compound	space group	system	theory	result
FeCo₇	Pmmm	-	DFT (PBEsol)	atomic volume 10.5 Å³/atom
Li₂SrPbSb₂	P-3m1	-	r²SCAN+rVV10	E_above_hull 10 meV atom⁻¹; cohesion energy 3.06 eV atom⁻¹; theoretical density 5.80 g/cc; heat of formation with spin-orbit effects included -0.734 eV atom⁻¹
NaGdO₂	I4₁/amd	at 600 K	DFT (r2SCAN)	percentage ratio of third-order to harmonic forces under classical thermal sampling 22; percent 4-phonon contribution to τ⁻¹ of heat-carrying phonons 29; tunnelling contribution as a percentage of thermal conductivity 16
LiLaTl2	Fm-3m	-	DFT (r2SCAN)	dip position in the reflection spectrum 520 nm; reflectivity at the bottom of the spectral dip 57 %
SrGaTlS₄	P4/nbm	-	hybrid DFT (HSE06)	calculated E_g 2.76 eV
CaC2O4N4H6	P21/c	-	r²SCAN+rVV10	E_above_hull 138 meV atom⁻¹; cohesion energy 4.58 eV atom⁻¹; theoretical density 1.97 g/cc
AgMnCl4	C2/c	-	hybrid DFT (HSE06)	maximum absolute local magnetic moment on Mn (atomic-sphere integration) 3.79 μ_B
La₆YIn₅	Cmmm	-	DFT (r2SCAN)	La–In nearest-neighbor distance 3.33 Å; Y–In nearest-neighbor distance 3.49 Å